Calculated properties

Li3Nb2B6 (space group P-6m2) was studied in r2SCAN meta-GGA, where its magnetic moment equals 0.00 μB/formula unit.

Fe6AlB2 (space group #71) was studied in r2SCAN meta-GGA, where its magnetic moment equals 14.16 μB/formula unit.

BaRh2Ge2 (space group #139) was studied in GGA-PBE, where its magnetic moment equals 0.00 μB/formula unit.

Li2ZnO2 (space group P3221) was studied in r2SCAN meta-GGA, where its magnetic moment equals 0.00 μB/formula unit.

Within TASK, Pu2O2Te (space group P-3m1) (remark: another spin order may be lower) is found to have a magnetic moment of 10.0 μB/formula unit.

Ca2NiCu3Si4 (space group #115) was studied in r2SCAN meta-GGA, where its magnetic moment equals 0.00 μB/formula unit.

Within r²SCAN+U+rVV10, CuCdF4 (space group #140) is found to have a magnetic moment of 0.00 μB/formula unit.

Within r²SCAN+rVV10, Li3Ce3PuSe8 (space group #166) is found to have a magnetic moment of 7.00 μB/formula unit.

Within r2SCAN meta-GGA, Cu3Zn2S4 (space group #6) is found to have a magnetic moment of 0.00 μB/formula unit.

Within r2SCAN meta-GGA, BaSnGe4 (space group P6/mmm) is found to have a magnetic moment of 0.00 μB/formula unit.

SbF5 (space group Cc) was studied in r²SCAN+D4, where its magnetic moment equals 0.00 μB/formula unit.

Within OFR2, RuFeSi (space group #63) is found to have a magnetic moment of 2.18 μB/formula unit.

Within GGA-PBEsol, RuNi3Pt2 (space group #156) (remark: another spin order may be lower) is found to have a magnetic moment of 1.67 μB/formula unit.

Within r2SCAN meta-GGA, Lu4Pd3 (space group #139) is found to have a magnetic moment of 0.00 μB/formula unit.

NbMoCl6 (space group #5) was studied in r²SCAN+U, where its magnetic moment equals 1.00 μB/formula unit.

NaLi2NiF6 (space group P21/c) was studied in r2SCAN meta-GGA (remark: another spin order may be lower), where its magnetic moment equals 3.0 μB/formula unit.